Calculated properties

[r2SCAN+rVV10] RhY6As2 (space group P-62m): volume of the unit cell (Z = 1) = 223.1 Å³
[BEEF-vdW] ZrSi2C3 (space group Imm2): unit cell volume = 147.0 Å³, number of formula units Z = 2
[r2SCAN+rVV10] Zr2PtS6 (space group P-3m1): unit cell volume (9 atoms) = 192.3 Å³, volume per atom = 21.37 Å³
[DFT (PBEsol)] monoclinic Cu2SiS3: cell volume V (Z = 4) = 408.6 Å³, volume per atom = 17.03 Å³
[DFT (PBEsol)] Ru2MgB2 (space group P4/mbm): unit cell volume = 104.7 Å³, number of atoms in the cell = 10, volume per atom = 10.47 Å³
[r2SCAN meta-GGA] Pt5InSi (space group P4/mmm): unit cell volume = 112.1 Å³, number of formula units Z = 1
[DFT-LDA] anti-CdI2-type dititanium oxide: volume of the unit cell = 34.77 Å³, number of atoms in the cell = 3
[r2SCAN meta-GGA] InAlGa2Cu4Pd4Ti4 (space group I-42m): volume of the unit cell = 467.1 Å³, number of formula units Z = 2, volume per atom = 14.60 Å³
[r2SCAN meta-GGA] SnGa4C4 (space group P63mc): cell volume V (Z = 2) = 236.5 Å³, volume per atom = 13.14 Å³
[EAM (force field)] CoPdTi2 (space group Pm) (remark: doubtful: it relaxed to a cell whose proportions differ from the given one's by over 8%): cell volume V (Z = 1) = 62.08 Å³
[DFT (PBEsol)] AlGa2Sr2 (space group Immm): volume of the unit cell = 269.5 Å³, number of formula units Z = 2, volume per atom = 26.95 Å³
[r2SCAN meta-GGA] LiNaB2O4 (space group P21/c): volume of the conventional unit cell = 313.6 Å³, number of formula units Z = 4
[r2SCAN+D3(BJ)] bismuth oxytelluride (space group I4/mmm): cell volume V (Z = 2) = 200.0 Å³
[r2SCAN meta-GGA] NbRu6Al5 (space group Cmmm): unit cell volume (Z = 2) = 328.8 Å³, volume per atom = 13.70 Å³
[r2SCAN meta-GGA] Ti3GeO8 (space group P2/m): unit-cell volume = 121.7 Å³, number of atoms in the cell = 12, volume per atom = 10.14 Å³
[DFT (PBEsol)] GaIn4Mg6Ba6Ge (space group P-62m): unit-cell volume (18 atoms) = 558.3 Å³
[r2SCAN+rVV10] K3TlF6 (space group P21/c): unit cell volume (Z = 2) = 357.8 Å³, volume per atom = 17.89 Å³
[r2SCAN meta-GGA] Y2IrGeSi (space group C2/m): volume of the conventional unit cell = 399.6 Å³, number of formula units Z = 4
[DFT-LDA] AlGa4As2Sb3 (space group Imm2): volume of the unit cell (20 atoms) = 510.6 Å³, volume per atom = 25.53 Å³
[optB86b-vdW] Ni2Ga2Al (space group P-3m1): unit cell volume (Z = 1) = 68.39 Å³, volume per atom = 13.68 Å³
[r2SCAN+U] WNi2O6 (space group P-1): unit cell volume (Z = 8) = 864.0 Å³, volume per atom = 12.00 Å³
[r2SCAN meta-GGA] Sn2Au2Ba (space group I4/mmm): cell volume = 265.0 Å³, number of formula units Z = 2
[rVV10] tantalum disulfide (space group P42/mnm): unit cell volume = 124.4 Å³, number of atoms in the cell = 6
[r2SCAN meta-GGA] Cu7Al (space group Fm-3m): cell volume V (Z = 4) = 376.6 Å³, volume per atom = 11.77 Å³